{"compound": "PtTi3Te6", "space_group": "R-3", "method": "r2SCAN meta-GGA", "color coordinate L*": 71, "CIELAB a* (+ red, − green)": -1, "CIELAB b* (+ yellow, − blue)": 1, "C*": 2}
{"compound": "monoclinic TeSe3O9", "space_group": "Cc", "method": "r2SCAN meta-GGA", "remark": "without LO-TO splitting", "highest phonon wavenumber at q = 0 (without LO–TO splitting) [1/cm]": 953}
{"compound": "trigonal Y3SiS2", "space_group": "P-3m1", "method": "r2SCAN meta-GGA", "Bader volume averaged over Y sites [Å³]": 15.7, "Bader volume averaged over Si sites [Å³]": 32.3, "Bader volume averaged over S sites [Å³]": 28.5}
{"compound": "FePt8Ga2", "space_group": "C2/m", "method": "r2SCAN meta-GGA", "density of states at the Fermi level [per eV per atom]": 0.72}
{"compound": "triclinic C16H11NO3", "space_group": "P-1", "method": "r²SCAN+rVV10", "N 2p orbital occupancy per atom": 3.6, "VBM-referenced center of mass of the occupied N 2p partial DOS [eV]": -5.93}
{"compound": "orthorhombic La4N2Te3", "space_group": "Pnma", "method": "r²SCAN+rVV10", "band gap pressure coefficient [meV/GPa]": -28.9, "computed hydrostatic deformation potential of the gap (dE_g/dlnV) [eV]": 1.55, "computed hydrostatic deformation potential of the lowest direct gap (dE/d ln V) [eV]": 1.97, "bulk modulus (K) [GPa]": 53.7}
{"compound": "orthorhombic Mg6ZnGa", "space_group": "Amm2", "system": "neutral Zn vacancy (VZn), 32-atom supercell, elemental reference states", "method": "r²SCAN+D4", "remark": "doubtful: it includes the strain energy of another functional's geometry", "E_form [eV]": 0.9}
{"compound": "trigonal Ge3Si2C", "space_group": "P3m1", "method": "DFT (PBEsol)", "density of states N(E) averaged over approximately E_F ± 0.2 eV [states/eV per atom]": 0.088, "shear modulus (VRH average) [GPa]": 57.46, "modulus of elasticity (Hill average) [GPa]": 142.8, "C11 [GPa]": 163.2, "C12 [GPa]": 57.19, "C13 [GPa]": 43.84}
{"compound": "Na4FePtO6", "space_group": "C2", "method": "r²SCAN+U", "mean phonon frequency [1/cm]": 312, "Debye characteristic temperature from the first moment of the phonon spectrum [K]": 599, "largest phonon band gap [1/cm]": 0, "zero-point vibrational energy [meV per atom]": 58.0, "specific heat capacity at constant volume c_V (T = 298 K) [J/g·K]": 0.556}
{"compound": "tetragonal Tl4TeSe5", "space_group": "I4/m", "method": "r²SCAN+rVV10", "electric field gradient (EFG) V_zz at thallium nuclei [×10²¹ V/m²]": -7.33, "asymmetry parameter of the electric field gradient at Tl": 0.99, "electric field gradient (EFG) V_zz at tellurium nuclei [×10²¹ V/m²]": -21.7, "asymmetry parameter of the electric field gradient at Te": 0.00}
{"compound": "orthorhombic LiSi2N3", "space_group": "Cmc2_1", "system": "H interstitial defect (H_{i})", "method": "HSE06 hybrid DFT", "(1+/1-) level relative to the valence band maximum [eV]": 3.84, "(1+/1-) level's depth below the conduction band minimum [eV]": 2.66}
{"compound": "Ag2InGeS4", "space_group": "I-4", "method": "r2SCAN meta-GGA", "R(450 nm) [%]": 22, "R(550 nm) [%]": 27, "R(633 nm) [%]": 21, "R(650 nm) [%]": 22}
{"compound": "trigonal Nb3Cr2Mo4", "space_group": "P-3m1", "method": "MACE-MPA-0 (machine-learned potential)", "E_form [eV per atom]": 0.0}
{"compound": "pyrostilpnite silver thioantimonite", "method": "r²SCAN + SOC", "electrical conductivity per relaxation time σ/τ of the undoped material in its most conductive direction at 900 K [×10¹⁸ per Ω m s]": 0.00035, "undoped electrical conductivity normalised by relaxation time τ (second principal axis, 900 K) [×10¹⁸ per Ω m s]": 0.00032, "σ_3/τ (undoped, 900 K) [×10¹⁸ per Ω m s]": 0.00027}
{"compound": "trigonal MgPd3Ga2", "space_group": "P-3m1", "method": "r2SCAN meta-GGA", "shortest Pd–Ga bond length [Å]": 2.58, "shortest Mg–Pd bond length [Å]": 2.68}
{"compound": "orthorhombic magnesium orthovanadate (Mg3V2O8)", "space_group": "Cmce", "method": "r2SCAN meta-GGA", "average linear thermal expansion coefficient at room temperature [10⁻⁶/K]": 8.2, "mean α_L (300–1000 K) [10⁻⁶/K]": 10.0, "coefficient of thermal expansion at room temperature in the full quasiharmonic approximation [10⁻⁶/K]": 8.5, "average Gruneisen parameter at room temperature": 1.08, "thermal pressure slope α_V·K_T at room temperature [MPa/K]": 2.9, "ZPE-induced relative change in equilibrium volume [% of volume]": 0.93}
{"compound": "WMo4Rh5", "space_group": "P4/mmm", "method": "r2SCAN meta-GGA", "B_0 [GPa]": 295}
{"compound": "hexagonal Ba3TaN3Cl2", "space_group": "P6_3cm", "method": "r2SCAN meta-GGA", "band gap pressure coefficient [meV/GPa]": -13.0, "computed hydrostatic deformation potential of the gap (dE_g/dlnV) [eV]": 0.76, "computed hydrostatic deformation potential of the lowest direct gap (dE/d ln V) [eV]": 0.63, "bulk modulus (K) [GPa]": 58.3}
{"compound": "Ti4Sb3", "space_group": "I-43d", "method": "r2SCAN meta-GGA", "intraband plasma frequency [eV]": 2.37, "square root of the mean-square Fermi velocity [×10⁵ m/s]": 2.22, "product of electrical resistivity ρ and carrier mean free path λ [×10⁻¹⁶ Ω m²]": 20.3}
{"compound": "cubic Au(111)/hexagonal Zn(0001) interface", "method": "r²SCAN+rVV10", "W_sep [J/m^2]": 2.01, "shortest nearest-neighbour distance across the interface [Å]": 2.58, "contact potential difference Φ(Au) − Φ(Zn) [eV]": 0.931}
{"compound": "monoclinic Cu3AuAg2Zn8", "space_group": "Pm", "system": "P = 2.5 GPa", "method": "PET-MAD-S 1.6 (machine-learned potential)", "remark": "doubtful: the cell's symmetry or starting geometry may have kept it from a lower structure", "volume [Å3/atom]": 14}
{"compound": "orthorhombic vanadium sesquioxide (V2O3)", "space_group": "Iba2", "system": "(0 1 1) face, top layer O, then VO, O and 2 V, from the bulk band edges", "method": "HSE06 hybrid DFT", "surface ionization potential (IP) [eV]": 5.0}
{"compound": "orthorhombic CdZn4Te4S", "space_group": "Imm2", "system": "neutral Cd vacancy (VCd)", "method": "r²SCAN+rVV10", "remark": "unsure", "net moment change per monovacancy (ΔM_vac) [μ_B]": 0.00}
{"compound": "rhombohedral Ti3Al2", "space_group": "R-3m", "system": "(20-25) face", "method": "r2SCAN meta-GGA", "work function φ [eV]": 3.6}